First-principles data

Task: estimate the Boltzmann equation in PET-MAD (on a structure that the potential relaxed and DFT didn't) result for CuAl₄As₃Se₂ (space group I4̄m2) (temperature: 300).
Answer: directionally averaged lattice contribution to the thermal conductivity at 300 K (MLFF + BTE) 11.50 W/m·K, maximum directional lattice thermal conductivity κ_lat at T = 300 K (BTE with MLIP force constants) 13.70 W/m·K, smallest eigenvalue of κ_lat (ML potential, phonon BTE, T = 300 K) 7.10 W/m·K, lattice thermal conductivity anisotropy ratio κ_max/κ_min at 300 K (BTE, machine-learned potential) 1.94, isotopically pure mean κ_L at 300 K (MLIP, BTE) 11.60 W/m·K and mean relative phonon linewidth at 300 K (BTE, machine-learning potential) 0.9 %

Task: estimate the r2SCAN+rVV10 result for Hf₂SnSiO₈ (space group I4̄m2) (+3% biaxial strain in the (001) plane, other dimensions held).
Answer: calculated E_g (direct) 3.945 eV

Q: What does GGA-PBE give for Zr2Au (space group I4/mmm)?
A: The density is 9.85 g cm⁻³, the ΔE vs. competing phases is 0 meV per atom, the cohesive energy of the solid is 5.58 eV atom⁻¹ and the electronic DOS g(E_F) is 0.49 per eV per atom.

Task: estimate the r²SCAN result for the Rh-Pt-Al compound RhPtAl₂ (space group P4/mmm).
Answer: enthalpy of formation -1.07 eV atom⁻¹

Task: estimate the GGA-PBEsol result for rock-salt lead selenide (space group Fm3̄m) (remark: doubtful).
Answer: linear CTE α_avg (300 K) 19.69 10⁻⁶/K and thermodynamic Grüneisen parameter γ_th at 300 K 2.211
In experiments on it, the linear thermal expansion coefficient is 19.5 10⁻⁶/K (rock-salt, 300 K) and the Grüneisen parameter is 1.65 (NaCl type).

Q: What does r2SCAN+rVV10 give for Mg₃As₂Cl₁₂ (space group P3)?
A: The calculated electronic band gap is 4.28 eV.

Task: estimate the r²SCAN result for the Tc-Al compound Tc₂Al (space group I4/mmm).
Answer: ħω_p (r²SCAN) 4.96 eV, r2SCAN resistivity of a square wire of width 8 nm at 300 K 25.3 μΩ-cm, ρ_ph(77 K) from Ziman's formula with r2SCAN 1.56 μΩ-cm, temperature coefficient of the phonon-limited resistivity at 300 K in r2SCAN 0.39 % per K, Drude relaxation time at 300 K (r2SCAN) 14.0 fs and resistivity anisotropy ρ_max/ρ_min (r2SCAN) 1.75

Task: estimate the r²SCAN result for KNaB₂O₄ (space group R3).
Answer: electronic contribution to the dielectric constant 2.34, wavenumber of the softest optical phonon 68 cm^-1, highest Γ-point phonon frequency including LO–TO splitting 1560 cm^-1 and polar coupling factor 1/ε(∞) − 1/ε(0) 0.282